Calculated properties

We ran an estimate of Ce³⁺'s light (r2SCAN+U ΔSCF and a learned potential's force constants) on lanthanum yttrium oxide (LaYO<sub>3</sub>) in R3c, rhombohedral and found that its estimated Stokes shift of Ce³⁺ is 1.03 eV and its estimated width of each of Ce³⁺'s two emission bands at 300 K is 408 meV.